{"compound": "YSi2", "space_group": "Cmcm", "method": "r²SCAN", "average formation energy E_f for a vacancy set [eV]": 0.86}
{"compound": "cubic Ba4Ag3Si20", "space_group": "Pm-3n, No. 223", "method": "r²SCAN", "average formation energy E_f for a vacancy set [eV]": 1.88}